Computed values

Q: What does r2SCAN meta-GGA give for monoclinic ordered Hf2.5Zr0.5S4 in Pm?
A: The unit cell volume (14 atoms) is 267.1 Å³.

Task: estimate the MACE-MPA-0 (machine-learned potential) result for trigonal Li2C2N2TeSe in P3m1.
Answer: unit cell volume 411.3 Å³ and number of formula units Z 2

Task: estimate the BLYP result for GeSi3 in P3m1.
Answer: unit cell volume 88.65 Å³ and number of atoms in the cell 4

Q: What does CHGNet 0.3.0 (machine-learned potential) give for tetragonal ZrAu2 in I4/mmm?
A: The unit cell volume is 116.2 Å³ and the number of atoms in the cell is 6.

Q: What does GGA-PBEsol give for tetragonal Na2PbSiSe4 in I-42m?
A: The unit cell volume is 423.2 Å³ and the number of formula units Z is 2.

Task: estimate the r2SCAN meta-GGA result for tetragonal AcPaO4 in I4_1/amd.
Answer: unit-cell volume 354.5 Å³ and number of formula units Z 4

Q: What does GGA-PBEsol give for tetragonal CoAg6Al in P4/mmm?
A: The unit cell volume (8 atoms) is 125.2 Å³ and the volume per atom is 15.65 Å³.

Q: What does SevenNet-l3i5 (machine-learned potential) give for hexagonal Cs3CuO in P6_3/mmc?
A: The unit cell volume is 395.2 Å³, the number of atoms in the cell is 10 and the volume per atom is 39.52 Å³.

Q: What does HSE06 hybrid DFT give for orthorhombic RaCu2Cl6 in Immm (remark: doubtful: it relaxed to a cell whose proportions differ from the given one's by over 8%)?
A: The volume of the conventional unit cell is 467.1 Å³ and the number of atoms in the cell is 18.

Task: estimate the GGA-PBEsol result for tetragonal Hf4CO2N in P4/mmm.
Answer: unit cell volume (Z = 2) 184.1 Å³

Q: What does r2SCAN meta-GGA give for Ca2LaAlN in P4/mmm?
A: The conventional cell volume is 122.4 Å³, the number of formula units Z is 1 and the volume per atom is 24.48 Å³.

Task: estimate the r2SCAN+rVV10 result for PbO in Pnma.
Answer: cell volume (8 atoms) 150.2 Å³

Task: estimate the r2SCAN meta-GGA result for orthorhombic potassium triselenide in Cmc2_1.
Answer: cell volume V (Z = 4) 619.6 Å³ and volume per atom 30.98 Å³

Q: What does r2SCAN meta-GGA give for rhombohedral ScMg5Au4 in R-3m?
A: The cell volume V (hexagonal axes, Z = 3) is 555.3 Å³.

Task: estimate the r2SCAN+rVV10 result for tetragonal La2Bi in I4/mmm.
Answer: cell volume V (Z = 4) 405.0 Å³ and volume per atom 33.75 Å³

Task: estimate the r2SCAN+rVV10 result for rhombohedral CaSb2Te4 in R-3m.
Answer: unit-cell volume (hexagonal axes, Z = 3) 694.0 Å³

Task: estimate the GGA-PBE result for Zr2CO in P4/mmm.
Answer: cell volume (4 atoms) 50.23 Å³ and volume per atom 12.56 Å³

Task: estimate the r2SCAN meta-GGA result for tetragonal Co2NiPt2Cu in I4/mmm.
Answer: volume of the conventional unit cell 301.4 Å³ and number of formula units Z 4

Q: What does MACE-MPA-0 (machine-learned potential) give for Mn2GaGe in I4mm?
A: The cell volume V (Z = 2) is 109.5 Å³ and the volume per atom is 13.69 Å³.

Q: What does r2SCAN+rVV10 give for Ba2InS3Br in Amm2?
A: The unit cell volume is 429.1 Å³ and the number of formula units Z is 2.

Task: estimate the HSE06 hybrid DFT result for cubic PbHg3Te4 in P-43m.
Answer: unit-cell volume (8 atoms) 308.2 Å³

Q: What does PET-OMAD-S (machine-learned potential) give for Fe2P-type Pt2Ge in P-62m?
A: The conventional cell volume is 136.6 Å³, the number of atoms in the cell is 9 and the volume per atom is 15.18 Å³.

Task: estimate the MACE-MPA-0 (machine-learned potential) result for rhombohedral Hf3W2C2N3 in R3m.
Answer: unit-cell volume (hexagonal axes) 339.0 Å³, number of formula units Z 3 and volume per atom 11.30 Å³

Task: estimate the PET-OMat-S (machine-learned potential) result for orthorhombic ordered SrMg0.25Zn0.75Ge in Pmm2.
Answer: cell volume 309.9 Å³ and number of atoms in the cell 12